Calculated properties

| Compound | Symmetry | System | Method | Highest power factor over relaxation time (300 K) [×10¹⁰ W/(m K² s)] | Highest power factor over relaxation time (600 K) [×10¹⁰ W/(m K² s)] | Highest power factor over relaxation time (900 K) [×10¹⁰ W/(m K² s)] |
|---|---|---|---|---|---|---|
| Ba2Bi2O2Se3 | C2/m | holes | HSE06+SOC | 9.6 | 28 | 44 |